With r2SCAN, we obtain for InMg$_3$Pd$_2$ (P4/mmm, #123) a bare intraband plasma frequency ħω_p of 6.90 eV, a lowest unscreened intraband plasma energy over electric-field directions of 6.82 eV, an energy of the lowest plasmon mode of 9.26 eV, a −ε$_1$/ε$_2$ at 633 nm of 1.4, a total solar absorptance of an opaque surface of 22 % and a daylight transmission at 10 nm thickness of 27 %.

With r2SCAN, we obtain for RhSn$_4$Sr (Cmcm, #63) a bare intraband plasma frequency ħω_p of 4.44 eV, a lowest unscreened intraband plasma energy over electric-field directions of 3.77 eV, an energy of the lowest plasmon mode of 13.32 eV, a −ε$_1$/ε$_2$ at 633 nm of 0.48, a total solar absorptance of an opaque surface of 33 % and a daylight transmission at 10 nm thickness of 23 %.

Calculations on Y2Pd5Cu5 (Pmmm) with r2SCAN yield a bare intraband plasma frequency ħω_p of 4.65 eV, a lowest unscreened intraband plasma energy over electric-field directions of 4.23 eV, a −ε$_1$/ε$_2$ at 633 nm of 0.42, a total solar absorptance of an opaque surface of 36 %, a daylight transmission at 10 nm thickness of 29 % and a hyperbolic window width of 0.00 eV.

With r2SCAN, we obtain for As$_2$BiZr$_5$ (I4/mcm, #140) a bare intraband plasma frequency ħω_p of 2.12 eV, a lowest unscreened intraband plasma energy over electric-field directions of 1.96 eV, an energy of the lowest plasmon mode of 17.75 eV, a −ε$_1$/ε$_2$ at 633 nm of 0.04, a total solar absorptance of an opaque surface of 46 % and a daylight transmission at 10 nm thickness of 31 %.